DFT results

## molybdenum aluminum germanide Mo6AlGe (Pm-3, No. 200)
DFT (r2SCAN) results
C11: 466 GPa
C12: 133 GPa
C44: 114 GPa

## vanadium aluminum phosphide V6AlP (Pm-3, No. 200)
DFT (r2SCAN) results
V-3d N(E_F) per eV per V atom: 1.28
Al-3p N(E_F) per eV per Al atom: 0.37
P-3p N(E_F) per eV per P atom: 0.090

## AlGa2N2P (Imm2, No. 44)
DFT (r2SCAN) results
lowest q = 0 optical phonon frequency ν_opt (minus sign if imaginary): 158.7 1/cm

## strontium magnesium hydride SrMg2H6 (P4/mmm, No. 123)
r2SCAN shifted to the HSE06 gap results
long-wavelength limit of the optical refractive index n_∞: 1.81
ε_∞: 3.29
refractive index at 589 nm: 1.87
optical anisotropy Δn in the long-wavelength limit: 0.033
Δn(589 nm): 0.041
Abbe value: 23

## potassium lanthanum titanium oxide KLaTi2O6 (Imm2, No. 44)
BEEF-vdW results
lowest q = 0 optical phonon frequency ν_opt (minus sign if imaginary): -141.7 1/cm

## Sr-Al-Bi compound SrAlBi (Pnma, No. 62)
r2SCAN+rVV10 results
color coordinate L*: 76
CIE a*: -2
colour coordinate b*: 0.00
C* value in CIELAB color space: 2

## gold copper tin antimonide Au2Cu2SnSb (I4mm, No. 107), (100)-oriented surface, 6.2 Å thick film
DFT (PBEsol) results
work function: 4.59 eV

## zirconium palladium indium antimonide Zr2Pd2InSb (I-42d, No. 122)
DFT (r2SCAN) results
maximum thickness-shear-mode (TSM) coupling coefficient k²: 0.1 %
largest effective e_31 of a substrate-clamped film: 0.10 C m⁻²
maximum energy harvesting figure of merit: 0.05 GPa

## antifluorite Na2Se (Fm-3m), Na vacancy
r2SCAN+rVV10 with HSE06 band edges results
remark: further charges may be stable
FWHM at room temperature of the luminescence from electron capture by a centre of charge 0: 0.41 eV

## titanium tungsten carbide Ti3WC4 (Pm-3m, No. 221)
DFT (r2SCAN) results
calculated density: 7.71 g/cm³
decomposition energy ΔE_d (compound minus competing phases): 25 meV per atom
cohesive energy: 7.34 eV per atom
Fermi-level density of states: 0.30 per eV per atom

## Mn-Au compound Mn2Au5 (C2/m, No. 12)
DFT (PBEsol) results
300 K current-weighted mean free path of conduction electrons: 17 nm
absolute spin polarisation of the current: 0.0 %

## Co-Pt-Pd-Ni compound Co2Pt2PdNi (P4mm, No. 99)
MACE-MPA-0 (machine-learned potential) results
E_f: -0.05 eV per atom